Computed values

Compound & Space group & Method & Remark & Result \\
\hline
LiSnOBr & P21/m & rev-vdW-DF2 & - & magnetic moment 0.00 μB/formula unit \\
Hf$_3$AsSe$_2$ & P$\bar{6}$2m, no. 189 & r2SCAN+rVV10 & - & magnetic moment 0.00 μB per formula unit \\
GdCuAuGe$_{24}$Si$_{32}$P$_5$ & P1, no. 1 & r2SCAN & the magnetic order is undecided & magnetic moment per formula unit 7.00 μB \\
Ba3MgFe2O9 & P-3m1 & PBEsol & - & magnetic moment 0.00 μB/formula unit \\
Cu$_2$Zn & P$\bar{3}$m1, no. 164 & r2SCAN+D4 & - & magnetic moment per formula unit 0.00 μB \\
LiCa$_4$YMg$_2$S$_8$ & C2/m, no. 12 & r2SCAN & - & net moment per formula unit 0.00 μB \\
MgGa$_2$S$_4$ & C2/c, no. 15 & r2SCAN & - & total magnetic moment 0.00 μB per formula unit \\
Cu$_2$ZnSiSe$_4$ & Pna2$_1$, no. 33 & HSE06 & - & net moment 0.00 μB/formula unit \\
Na2EuGeS4 & I-42m & r2SCAN & the magnetic order is undecided & net magnetic moment 7.00 μB per formula unit \\
LiGe & P$\bar{6}$m2, no. 187 & r2SCAN & - & net magnetic moment 0.00 μB/formula unit \\
ZnMnBr$_4$ & R$\bar{3}$m, no. 166 & r2SCAN+U+rVV10 & - & magnetic moment per formula unit 0.00 μB \\
cubic perovskite SrSnO$_3$ & - & r2SCANh & - & total spin moment 0.00 μB per formula unit \\
La$_4$Y$_3$ & Immm, no. 71 & r2SCAN & - & net magnetic moment 0.00 μB per formula unit \\
Sc$_{10}$Mg$_5$B$_{12}$F$_3$ & P31m, no. 157 & r2SCAN & the magnetic order is undecided & M$_{tot}$ per f.u. 0.48 μ_B \\
ThCr2Si2-type SrCo$_2$P$_2$ & - & PBE & - & total magnetic moment 0.72 μB per formula unit \\
Cr2AlC MAX phase & P63/mmc & r2SCAN & - & net magnetic moment 0.00 μB per formula unit \\